When LiBC₄N₄ (lithium tetracyanoborate) [P4̄3m] is calculated with HSE, the energy of formation is 0.01 eV per atom. When PtPdCs₂ [Amm2] is calculated with r²SCAN+rVV10, the energy of formation is 0.01 eV per atom. When FeTaO₄ (iron(III) tantalate) [C2/m] is calculated with r²SCAN, the energy of formation is -2.50 eV per atom. When TaWCSi [P3m1] is calculated with GGA-PBEsol, the energy of formation is -0.21 eV per atom. We ran HSE06+D3 on AlIn₂AsSe₃ [P3m1] and found that its energy of formation is -0.58 eV per atom. We ran r²SCAN+U on MnSO3F2 [P-1] and found that its energy of formation is -2.00 eV per atom. When CuBa₂NaO₄ [I4/mmm] is calculated with r²SCAN+rVV10, the energy of formation is -2.07 eV per atom. When RuKO₃ [R3̄] is calculated with r²SCAN+rVV10, the energy of formation is -1.43 eV per atom. When SrN (strontium mononitride) [P6̄2m] is calculated with r²SCAN, the energy of formation is -0.46 eV per atom. When Ru₄Si₃Te [R3] (nonmagnetic calculation) is calculated with r²SCAN, the energy of formation is -0.26 eV per atom. When AgLaO₂ [R3̄m] is calculated with r²SCAN, the energy of formation is -2.37 eV per atom. When Nb₂B [Cmcm] is calculated with B3LYP, the energy of formation is -0.51 eV per atom. As measured, Cu4NiLa (P6/mmm) has a formation enthalpy of -93.3 kJ/mol (298 K). When Cu₄NiLa [P6̄m2] is calculated with r²SCAN, the energy of formation is -0.17 eV per atom. When FeNi₃Na₄O₈ [R3̄m] is calculated with r²SCAN+U, the energy of formation is -1.44 eV per atom. We ran r²SCAN on Cs2SnF4 [Cmcm] and found that its energy of formation is -2.72 eV per atom. When LaNaSe₂ [R3̄m] is calculated with r²SCAN+rVV10, the energy of formation is -2.01 eV per atom.